TiAl (I41/amd) by r2SCAN => single-crystal elastic constant C11 160 GPa, single-crystal elastic constant C12 154 GPa, single-crystal elastic constant C13 49.0 GPa, single-crystal elastic constant C33 256 GPa, single-crystal elastic constant C44 76.7 GPa, single-crystal elastic constant C66 162 GPa
Ta2Al3 (C2/m, #12) by r2SCAN => single-crystal elastic constant C44 143 GPa, single-crystal elastic constant C55 91.6 GPa, single-crystal elastic constant C66 117 GPa, single-crystal elastic constant C15 22.3 GPa, single-crystal elastic constant C25 -11.3 GPa, single-crystal elastic constant C35 -2.5 GPa
Pd2AuGa (P4/mmm) by r2SCAN => single-crystal elastic constant C11 227 GPa, single-crystal elastic constant C12 124 GPa, single-crystal elastic constant C13 144 GPa, single-crystal elastic constant C33 228 GPa, single-crystal elastic constant C44 79.7 GPa, single-crystal elastic constant C66 63.1 GPa
CuPdF4 (P2_1/c, #14) by r2SCAN => single-crystal elastic constant C44 14.2 GPa, single-crystal elastic constant C55 9.0 GPa, single-crystal elastic constant C66 48.9 GPa, single-crystal elastic constant C15 -0.6 GPa, single-crystal elastic constant C25 -4.5 GPa, single-crystal elastic constant C35 1.2 GPa
La2AgIn3 (Cm, #8) by r2SCAN => single-crystal elastic constant C11 97.3 GPa, single-crystal elastic constant C12 41.2 GPa, single-crystal elastic constant C13 28.4 GPa, single-crystal elastic constant C22 106 GPa, single-crystal elastic constant C23 42.2 GPa, single-crystal elastic constant C33 105 GPa
Ag3F5 (C2/m, #12) by r2SCAN => single-crystal elastic constant C44 7.5 GPa, single-crystal elastic constant C55 16.1 GPa, single-crystal elastic constant C66 9.7 GPa, single-crystal elastic constant C15 -10.8 GPa, single-crystal elastic constant C25 -4.7 GPa, single-crystal elastic constant C35 -9.4 GPa
AlCrW2O8 (P2/c, #13) by r2SCAN+U => single-crystal elastic constant C44 126 GPa, single-crystal elastic constant C55 127 GPa, single-crystal elastic constant C66 101 GPa, single-crystal elastic constant C15 9.9 GPa, single-crystal elastic constant C25 -23.3 GPa, single-crystal elastic constant C35 -23.0 GPa
Sr2Pd2Sn (C2/c, #15) by r2SCAN => single-crystal elastic constant C11 84.5 GPa, single-crystal elastic constant C12 34.8 GPa, single-crystal elastic constant C13 49.2 GPa, single-crystal elastic constant C22 83.7 GPa, single-crystal elastic constant C23 43.0 GPa, single-crystal elastic constant C33 86.2 GPa
Hf3Mn2In (P4/mmm, #123) by r2SCAN => single-crystal elastic constant C11 272 GPa, single-crystal elastic constant C12 68.3 GPa, single-crystal elastic constant C13 101 GPa, single-crystal elastic constant C33 195 GPa, single-crystal elastic constant C44 68.6 GPa, single-crystal elastic constant C66 72.0 GPa
In6S7 (P2_1/m, #11) by r2SCAN => single-crystal elastic constant C46 1.0 GPa
C13H12O4 (P2_1, #4) by r2SCAN+rVV10 => single-crystal elastic constant C11 20.6 GPa, single-crystal elastic constant C12 10.2 GPa, single-crystal elastic constant C13 6.9 GPa, single-crystal elastic constant C22 18.1 GPa, single-crystal elastic constant C23 6.8 GPa, single-crystal elastic constant C33 34.5 GPa
Ba2FeV2O8(OH) (P21/m) by r2SCAN+U => single-crystal elastic constant C44 39.2 GPa, single-crystal elastic constant C55 37.6 GPa, single-crystal elastic constant C66 45.1 GPa, single-crystal elastic constant C15 -12.0 GPa, single-crystal elastic constant C25 -1.8 GPa, single-crystal elastic constant C35 -3.5 GPa
Pd2GaAl (P2_1, #4) by r2SCAN => single-crystal elastic constant C46 -2.9 GPa
CaVF6 (P-1, #2) by r2SCAN+U => single-crystal elastic constant C44 29.0 GPa, single-crystal elastic constant C55 27.1 GPa, single-crystal elastic constant C66 18.3 GPa, single-crystal elastic constant C14 -14.5 GPa, single-crystal elastic constant C15 7.4 GPa, single-crystal elastic constant C16 0.5 GPa
C14H12N2O8 (P-1, #2) by r2SCAN+rVV10 => single-crystal elastic constant C44 30.8 GPa, single-crystal elastic constant C55 12.4 GPa, single-crystal elastic constant C66 25.9 GPa, single-crystal elastic constant C14 5.4 GPa, single-crystal elastic constant C15 3.8 GPa, single-crystal elastic constant C16 8.8 GPa
Sc2FeAl4Si2 (I4/mmm) by r2SCAN => single-crystal elastic constant C11 180 GPa, single-crystal elastic constant C12 59.2 GPa, single-crystal elastic constant C13 59.4 GPa, single-crystal elastic constant C33 214 GPa, single-crystal elastic constant C44 60.5 GPa, single-crystal elastic constant C66 71.5 GPa
C10H11ClN2O2S (P-1, #2) by r2SCAN+rVV10 => single-crystal elastic constant C45 -2.2 GPa, single-crystal elastic constant C46 -0.3 GPa, single-crystal elastic constant C56 -0.6 GPa
La2Ir3Ge (R-3m) by r2SCAN => single-crystal elastic constant C11 254 GPa, single-crystal elastic constant C12 90.3 GPa, single-crystal elastic constant C13 114 GPa, single-crystal elastic constant C33 274 GPa, single-crystal elastic constant C44 7.6 GPa, single-crystal elastic constant C14 -5.3 GPa
NiPdS4 (C2/c, #15) by r2SCAN+rVV10 => single-crystal elastic constant C44 3.7 GPa, single-crystal elastic constant C55 107 GPa, single-crystal elastic constant C66 10.9 GPa, single-crystal elastic constant C15 22.9 GPa, single-crystal elastic constant C25 -0.9 GPa, single-crystal elastic constant C35 9.9 GPa
Y2CuAuSi2 (P-6m2, #187) by r2SCAN => single-crystal elastic constant C11 210 GPa, single-crystal elastic constant C12 74.7 GPa, single-crystal elastic constant C13 74.2 GPa, single-crystal elastic constant C33 112 GPa, single-crystal elastic constant C44 52.5 GPa
Sc5Bi4Te (I4/m, #87) by r2SCAN+rVV10 => single-crystal elastic constant C11 141 GPa, single-crystal elastic constant C12 36.6 GPa, single-crystal elastic constant C13 22.7 GPa, single-crystal elastic constant C33 156 GPa, single-crystal elastic constant C44 27.4 GPa, single-crystal elastic constant C66 41.2 GPa
HfNbNiSi2 (C2/m, #12) by r2SCAN => single-crystal elastic constant C44 132 GPa, single-crystal elastic constant C55 111 GPa, single-crystal elastic constant C66 117 GPa, single-crystal elastic constant C15 12.1 GPa, single-crystal elastic constant C25 1.8 GPa, single-crystal elastic constant C35 0.7 GPa
Ca2InRuO6 (P2_1/c, #14) by r2SCAN => single-crystal elastic constant C11 243 GPa, single-crystal elastic constant C12 130 GPa, single-crystal elastic constant C13 103 GPa, single-crystal elastic constant C22 281 GPa, single-crystal elastic constant C23 107 GPa, single-crystal elastic constant C33 270 GPa
Sc6GeTe5 (C2/m, #12) by r2SCAN => single-crystal elastic constant C11 112 GPa, single-crystal elastic constant C12 37.5 GPa, single-crystal elastic constant C13 45.7 GPa, single-crystal elastic constant C22 111 GPa, single-crystal elastic constant C23 46.3 GPa, single-crystal elastic constant C33 103 GPa